Calculated properties

crystal & space group & theory & result \\
\hline
CaMg$_{3}$Ni$_{2}$ & P6/mmm & DFT-PBEsol & unit cell volume (6 atoms) 114.6 Å³ \\
BeNiO$_{3}$ & R-3 & r2SCAN+rVV10 & unit cell volume (hexagonal axes) 241.5 Å³; number of formula units Z 6 \\
Al$_{7}$N$_{3}$P$_{3}$As & Imm2 & DFT-r2SCAN & unit cell volume 438.3 Å³; number of formula units Z 2 \\
ThOCl2 & P21/m & r2SCAN+rVV10 & unit cell volume (8 atoms) 171.0 Å³ \\